We ran HSE06 on Rb2Pt [Fm-3m] and found that its volume of the conventional unit cell (Z = 4) is 507.8 Å³.
When Ag<sub>3</sub>Pt [I4/mmm] is calculated with r²SCAN, the conventional cell volume (Z = 2) is 133.2 Å³ and the volume per atom is 16.65 Å³.
When ZnYP [P-6m2] is calculated with HISS, the unit cell volume is 54.85 Å³ and the number of atoms in the cell is 3.
When RuMo [P-6m2] is calculated with PET-OMAD-S (machine-learned potential), the cell volume V is 28.57 Å³ and the number of atoms in the cell is 2.
We ran SCAN+rVV10 on Sc<sub>6</sub>Te<sub>3</sub>S<sub>2</sub> [C2] and found that its cell volume (22 atoms) is 509.7 Å³ and its volume per atom is 23.17 Å³.
When Y<sub>5</sub>Ge<sub>3</sub> [P6<sub>3</sub>/mcm] is calculated with r²SCAN, the volume of the conventional unit cell (Z = 2) is 402.7 Å³.
When Ga<sub>2</sub>CuTe<sub>4</sub> [P-42m] is calculated with r²SCAN, the unit cell volume is 206.8 Å³ and the number of formula units Z is 1.
We ran PBE+U on PbCr3O4F6 [Fm-3m] and found that its unit cell volume (Z = 8) is 1160 Å³ and its volume per atom is 10.36 Å³.
When rock salt SrS is calculated with GGA-PBEsol, the volume of the conventional unit cell is 213.6 Å³ and the number of formula units Z is 4.
We ran PET-MAD-S 1.6 (machine-learned potential) on W<sub>3</sub>Te<sub>4</sub> [P6<sub>3</sub>/m] and found that its unit cell volume is 342.5 Å³ and its number of atoms in the cell is 14.
When CrFe2Ni5 [I4/mmm] is calculated with r²SCAN (remark: doubtful: it relaxed to a cell whose proportions differ from the given one's by over 8%), the unit cell volume is 182.7 Å³, the number of formula units Z is 2 and the volume per atom is 11.42 Å³.
We ran GGA-PBEsol on Mg<sub>4</sub>CaBaAs<sub>4</sub> [Cmmm] and found that its conventional cell volume is 478.7 Å³ and its number of formula units Z is 2.
We ran SevenNet-l3i5 (machine-learned potential) on NiCo<sub>2</sub>Fe<sub>3</sub> [P4/mmm] and found that its unit cell volume is 68.84 Å³, its number of formula units Z is 1 and its volume per atom is 11.47 Å³.
We ran r²SCAN on body-centered cubic Au and found that its cell volume (2 atoms) is 35.20 Å³ and its volume per atom is 17.60 Å³.
When Ba4PbZr3O12 [Im-3m] is calculated with r²SCAN, the unit cell volume (Z = 2) is 602.4 Å³.
We ran PET-MAD-S 1.6 (machine-learned potential) on Mg<sub>5</sub>STe<sub>4</sub> [I4/mmm] and found that its unit cell volume is 496.4 Å³ and its number of formula units Z is 2.